orthorhombic Cs1 I3 Sn1 (Pnma) was studied in DFT-PBE, where its net magnetisation equals 0.00 μB per formula unit. tetragonal Ba1 Mg16 Te32 Zn15 (P-42m) was studied in HSEsol, where its net magnetisation equals 0.00 μB per formula unit. Within r2SCAN+rVV10, trigonal Mg1 Te1 Ti1 (P3) is found to have a net magnetisation of 0.11 μB per formula unit. Within SOGGA, trigonal Fe3 La1 O9 Sr2 (P-3m1) (remark: other calculations of this phase find no net moment) is found to have a net magnetisation of 9.63 μB per formula unit.